## AlInSb₂ [R3m]
PW91 results
unit-cell volume (hexagonal axes): 393.5 Å³
number of formula units Z: 3